Simulation summary

With self-consistent phonons (a learned potential corrected by r2SCAN+rVV10, on DFT's structure as the potential relaxed it when warm), we obtain for RbCaSb [P4/nmm] (temperature: 300) a vibrational contribution to the free energy at 300 K by SCPH with an interatomic potential corrected to the r2SCAN level of -64.3 meV atom⁻¹, a SCPH vibrational entropy S_vib at 300 K (r2SCAN-corrected potential) of 138.6 J/(mol K) and a temperature above which the structure is dynamically stable by SCPH with a machine-learning potential corrected to r2SCAN of 0.0 K.
Experimentally, CuInTe2 (I-42d) has a standard entropy of 180.8 J/(mol K) (298 K, integrated from measured Cp, low-temperature calorimetry). With self-consistent phonons (a learned potential corrected by r2SCAN, on DFT's structure as the potential relaxed it when warm), we obtain for copper indium telluride (CuInTe2) [#122] (temperature: 300) a vibrational contribution to the free energy at 300 K by SCPH with an interatomic potential corrected to the r2SCAN level of -55.1 meV atom⁻¹, a SCPH vibrational entropy S_vib at 300 K (r2SCAN-corrected potential) of 174.0 J/(mol K), a temperature above which the structure is dynamically stable by SCPH with a machine-learning potential corrected to r2SCAN of 0.0 K and a SCPH anharmonicity σ at T = 300 K excluding zero-point fluctuations (interatomic potential corrected to the r2SCAN level) of 0.26.
With self-consistent phonons (a learned potential corrected by r2SCAN, on DFT's structure as the potential relaxed it when warm), we obtain for SrLaO2Br [#63] (temperature: 300) a vibrational contribution to the free energy at 300 K by SCPH with an interatomic potential corrected to the r2SCAN level of -16.0 meV atom⁻¹ and a SCPH vibrational entropy S_vib at 300 K (r2SCAN-corrected potential) of 165.5 J/(mol K).
With self-consistent phonons (a learned potential corrected by r2SCAN, on DFT's structure as the potential relaxed it when warm), we obtain for Ca5MgTi6O18 [P3] (temperature: 300) a vibrational contribution to the free energy at 300 K by SCPH with an interatomic potential corrected to the r2SCAN level of 42.7 meV atom⁻¹, a SCPH vibrational entropy S_vib at 300 K (r2SCAN-corrected potential) of 543 J/(mol K), a temperature above which the structure is dynamically stable by SCPH with a machine-learning potential corrected to r2SCAN of 0.0 K and a SCPH anharmonicity σ at T = 300 K excluding zero-point fluctuations (interatomic potential corrected to the r2SCAN level) of 0.25.
Calculations on Sn2TeI2 [#166] (temperature: 300) with self-consistent phonons (a learned potential corrected by r2SCAN+rVV10, on DFT's structure as the potential relaxed it when warm) yield a vibrational contribution to the free energy at 300 K by SCPH with an interatomic potential corrected to the r2SCAN level of -86.6 meV atom⁻¹, a SCPH vibrational entropy S_vib at 300 K (r2SCAN-corrected potential) of 264.5 J/(mol K) and a temperature above which the structure is dynamically stable by SCPH with a machine-learning potential corrected to r2SCAN of 0.0 K.
Calculations on Cs2NbO3F [Cm] (temperature: 300) with self-consistent phonons (a learned potential corrected by r2SCAN+rVV10, on DFT's structure as the potential relaxed it when warm) yield a vibrational contribution to the free energy at 300 K by SCPH with an interatomic potential corrected to the r2SCAN level of 5.7 meV atom⁻¹, a SCPH vibrational entropy S_vib at 300 K (r2SCAN-corrected potential) of 194.6 J/(mol K), a temperature above which the structure is dynamically stable by SCPH with a machine-learning potential corrected to r2SCAN of 0.0 K and a SCPH anharmonicity σ at T = 300 K excluding zero-point fluctuations (interatomic potential corrected to the r2SCAN level) of 0.21.
With self-consistent phonons (a learned potential corrected by r2SCAN, on DFT's structure as the potential relaxed it when warm), we obtain for Ca3SnO [#166] (temperature: 300) a vibrational contribution to the free energy at 300 K by SCPH with an interatomic potential corrected to the r2SCAN level of -11.0 meV atom⁻¹, a SCPH vibrational entropy S_vib at 300 K (r2SCAN-corrected potential) of 152.5 J/(mol K) and a temperature above which the structure is dynamically stable by SCPH with a machine-learning potential corrected to r2SCAN of 0.0 K.
Calculations on RbBiF4 [R-3m] (temperature: 300) with self-consistent phonons (a learned potential corrected by r2SCAN, on DFT's structure as the potential relaxed it when warm) yield a vibrational contribution to the free energy at 300 K by SCPH with an interatomic potential corrected to the r2SCAN level of -24.6 meV atom⁻¹, a SCPH vibrational entropy S_vib at 300 K (r2SCAN-corrected potential) of 206.4 J/(mol K) and a temperature above which the structure is dynamically stable by SCPH with a machine-learning potential corrected to r2SCAN of 0.0 K.
Calculations on CsTaO3 [P4mm] (temperature: 300) with self-consistent phonons (a learned potential corrected by r2SCAN, on DFT's structure as the potential relaxed it when warm) yield a vibrational contribution to the free energy at 300 K by SCPH with an interatomic potential corrected to the r2SCAN level of 14.0 meV atom⁻¹, a SCPH vibrational entropy S_vib at 300 K (r2SCAN-corrected potential) of 134.0 J/(mol K) and a temperature above which the structure is dynamically stable by SCPH with a machine-learning potential corrected to r2SCAN of 0.0 K.
With self-consistent phonons (a learned potential corrected by r2SCAN, on DFT's structure as the potential relaxed it when warm), we obtain for LaMgGeH [P-6m2] (temperature: 300) a vibrational contribution to the free energy at 300 K by SCPH with an interatomic potential corrected to the r2SCAN level of 18.5 meV atom⁻¹, a SCPH vibrational entropy S_vib at 300 K (r2SCAN-corrected potential) of 105.2 J/(mol K) and a temperature above which the structure is dynamically stable by SCPH with a machine-learning potential corrected to r2SCAN of 0.0 K.
With self-consistent phonons (a learned potential corrected by r2SCAN, on DFT's structure as the potential relaxed it when warm), we obtain for HgTh2N2Se2 [P42/nmc] (temperature: 300) a vibrational contribution to the free energy at 300 K by SCPH with an interatomic potential corrected to the r2SCAN level of -20.5 meV atom⁻¹, a SCPH vibrational entropy S_vib at 300 K (r2SCAN-corrected potential) of 243.6 J/(mol K) and a temperature above which the structure is dynamically stable by SCPH with a machine-learning potential corrected to r2SCAN of 0.0 K.